With HSE06, we obtain for ordered Cs₀.₈K₀.₂H (R3̄m) a volume per atom of 30.7 Å^3/atom.
Calculations on Cr₃Si₄ (I4/mmm) with r2SCAN (remark: metallic, and in good metals electrons carry most of the heat) yield a bulk-to-shear modulus ratio of 1.33, a longitudinal wave velocity of 9.01 km s⁻¹, a transverse elastic wave velocity v_t of 5.52 km s⁻¹, an average sound speed v_avg of 6.10 km s⁻¹, a Debye temperature of 802 K and an amorphous limit of the lattice thermal conductivity of 2.2 W/m-K.
Calculations on Hᵢ in HfI₄ (C2/c) (defect formation energy minimized over growth conditions) with r2SCAN+rVV10 with HSE06 band edges yield a ΔE_f(q = +1) with the Fermi energy at the VBM of 0.37 eV and a ΔE_f(q = -1) with the Fermi energy at the VBM of 3.22 eV.
With GW (G0W0 from PBE), we obtain for perovskite KZnF3 (Pm-3m) (+2.4% biaxial strain in the (110) plane) a calculated minimum direct band gap of 8.735 eV.
Calculations on AlGa₂AsTe₃ (Cm) with r2SCAN+rVV10 yield a calculated logarithmic volume derivative of the minimum direct bandgap of -4.29 eV and a hydrostatic bulk modulus of 43.4 GPa.
With r2SCAN+SOC, we obtain for CuAsO₃ (R3̄) (remark: The undoped crystal's own electrons and holes change the coefficient by 10 μV/K or more up to 10²¹ per cm³ at 300 K, up to 10²¹ at 600 K and up to 10²¹ at 900 K, and the second set's often at heavier doping and lower temperature too. Those values, of which some even have their sign reversed, hang on the overlap, and on giving electrons and holes the same relaxation time. r2SCAN can close a real gap. HSE06 gives these bands a gap of 0.80 eV; The holes are so heavy that they may hop rather than move in bands, which the calculation assumes) an undoped thermopower at 300 K with ∇T along a of -51 μV/K, an undoped thermopower at 600 K with ∇T along a of -63 μV/K, an undoped thermopower at 900 K with ∇T along a of -68 μV/K, an intrinsic Seebeck coefficient along the c axis at 300 K of -33 μV/K, an intrinsic Seebeck coefficient along the c axis at 600 K of -54 μV/K and an intrinsic Seebeck coefficient along the c axis at 900 K of -61 μV/K.
With HSE06 with r2SCAN's spin-orbit shift, we obtain for the PtSTe/Mo₀.₇₅W₀.₂₅Se₂ vdW heterojunction a calculated energy gap of Mo₀.₇₅W₀.₂₅Se₂ of 1.776 eV and a calculated energy gap of PtSTe of 1.230 eV.
Calculations on CTe₂ (P4₂/mnm) with HSE06+D3 yield a volume per atom of 40.4 Å^3/atom.
With r2SCAN+rVV10, we obtain for Bi₃Ca₅F (I4/mcm) a shear modulus of 26.7 GPa, a Young modulus of 65.7 GPa, a ν of 0.23, a crystal density of 5.45 g/cc, a hydrostatic bulk modulus of 40.6 GPa and a universal anisotropy index A^U of 0.19.
With r2SCAN with HSE06 band edges, we obtain for Cd₂SeTe(001) contacted by WNi₄ (remark: this method failed its lab check) an n-type Schottky barrier height of 0.31 eV and a p-type Schottky barrier height of 0.78 eV.
With r2SCAN, we obtain for In₃Zn₂Ba₃ (C2/m) a Ba 5p orbital occupancy per atom of 6.0, a DOS-weighted average of E − E_F over occupied Ba 5p states of -14.14 eV, a Zn 3d orbital occupancy per atom of 10, a DOS-weighted average of E − E_F over occupied Zn 3d states of -7.51 eV, an In 5s orbital occupancy per atom of 1.7 and a DOS-weighted average of E − E_F over occupied In 5s states of -5.06 eV.
Calculations on Hf₂MnBa₃O₉ (P3̄m1) (T = 600 K) with r2SCAN+U yield a force from third-order IFCs as % of that from second-order IFCs at classical thermal displacements of 19, a 4ph percentage of the scattering rate of heat-carrying modes of 9 and an off-diagonal contribution to lattice thermal conductivity in percent of 14.
With vdW-DF3-opt2, we obtain for chalcopyrite GaCuSe₂ a bulk modulus B_0 of 65 GPa. As measured, GaCuSe2 (I-42d) has a bulk modulus of 71 GPa (chalcopyrite).
Calculations on Si_Zr in ZrSi₂O₆ (C2/c) with r2SCAN with HSE06 band edges (remark: further charges may be stable) yield an unpaired-spin count for q = +1 of 1 and an unpaired-spin count for q = 0 of 0.00.
Calculations on InB₃P₄ (R3m) (at p = 10 GPa) with r2SCAN yield a volume per atom of 13.3 Å^3/atom.
With PET-OMat-S (machine-learned potential), we obtain for Ni₆CoW (Fmmm) a volume per atom of 11.3 Å^3/atom.
With r2SCAN, we obtain for a dilute O solute on N's site in TiTaN2 (P4/mmm) (remark: with a chemical potential of -2.33 eV for the replaced atom) an E_sol relative to the pure solute element of -3.86 eV.
With r2SCAN+SOC, we obtain for Cu₆PtIr (P4/mmm) a volume per atom of 12.4 Å^3/atom.
Calculations on ordered HfFeIrGa₀.₅Al₀.₅ (P4̄m2) with r2SCAN yield a ΔE_hull of 103 meV/atom, an energy of cohesion of 5.97 eV atom⁻¹, a crystal density of 13.58 g/cc and a formation energy per atom including spin-orbit coupling of -0.626 eV atom⁻¹.
With r2SCAN, we obtain for Sn₅Ag (Cmmm) an optical reflectivity R at 450 nm of 81 %, an optical reflectivity R at 550 nm of 82 %, an optical reflectivity R at 633 nm of 83 % and an optical reflectivity R at 650 nm of 83 %.
With r2SCAN+SOC, we obtain for p-type conduction in Al₂BaP₂ (P2₁/c) (remark: The undoped crystal's own electrons and holes change the coefficient by 10 μV/K or more up to 10¹⁸ per cm³ at 900 K, and the second set's often at heavier doping and lower temperature too. Those values hang on the gap, and on giving electrons and holes the same relaxation time. r2SCAN usually makes a gap too narrow. HSE06 gives these bands a gap of 1.56 eV) a max. power factor/τ (T = 600 K) of 19 ×10¹⁰ W/(m K² s) and a max. power factor/τ (T = 900 K) of 25 ×10¹⁰ W/(m K² s).
Calculations on LaAs₂P (Pm) with r2SCAN+SOC (remark: The undoped crystal's own electrons and holes change the coefficient by 10 μV/K or more up to 10¹⁹ per cm³ at 300 K, up to 10²⁰ at 600 K and up to 10²¹ at 900 K, and the second set's often at heavier doping and lower temperature too. Those values, of which some even have their sign reversed, hang on the overlap, and on giving electrons and holes the same relaxation time. r2SCAN can close a real gap. HSE06 gives these bands no gap) yield a Seebeck coefficient S of the undoped material at 300 K of -13 μV/K, a Seebeck coefficient S of the undoped material at 600 K of -30 μV/K and a Seebeck coefficient S of the undoped material at 900 K of -35 μV/K.
With r2SCAN+U, we obtain for Pd₄Cu₃SrO₁₂ (Im3̄) a net magnetization of 0.15 μB per atom.
With r2SCAN, we obtain for RbPmSe₂O₈ (P3̄) a hole effective mass m_h* in the (001) plane of 7.4 m_0 and a m_h* along c of 7.4 m_0.
With r2SCAN, we obtain for L12 FePt3 (Pm-3m) a unit cell dimension a of 3.892 Å. In the lab, it shows a = 3.88 Å (L1_2).
Calculations on FeSrNaF₆ (P2₁2₁2₁) with r2SCAN+U yield a Weiss temperature θ_W of 0.004 K.
Calculations on the MoTeS/WTeSe vdW heterojunction with r2SCAN+rVV10 yield an E_b of 17.85 meV Å⁻², an interfacial distance of 3.407 Å and an interfacial dipole of 0.113 eV.
Calculations on Ga on W's site in 2H-WS2 (P63/mmc) with r2SCAN+rVV10 with HSE06 band edges (remark: further charges may be stable) yield an unpaired-spin count for q = 0 of 1.
Calculations on TbRu3B2 (P6/mmm) with r2SCAN yield a ΔH_f of -0.52 eV atom⁻¹.
Calculations on RbIn2Sn2Br7 (Imm2) with r2SCAN+rVV10 yield a volume per atom of 36.7 Å^3/atom.
Calculations on Nᵢ in ordered Ga₀.₂₅Al₀.₇₅N (Cm) (defect formation energy minimized over growth conditions) with r2SCAN with HSE06 band edges yield a ΔE_f(q = +3) with the Fermi energy at the VBM of 2.86 eV, a ΔE_f(q = +2) with the Fermi energy at the VBM of 3.06 eV, a ΔE_f(q = +1) with the Fermi energy at the VBM of 3.72 eV, a ΔE_f(q = 0) with the Fermi energy at the VBM of 5.80 eV, a ΔE_f(q = -1) with the Fermi energy at the VBM of 8.39 eV and a ΔE_f(q = -3) with the Fermi energy at the VBM of 18.58 eV.
Calculations on Ga₂AgBaGe (Imm2) with r2SCAN yield a shear modulus of 30.2 GPa, a Young modulus of 77.0 GPa, a ν of 0.27, a crystal density of 6.68 g/cc, a hydrostatic bulk modulus of 56.4 GPa and a universal anisotropy index A^U of 0.19.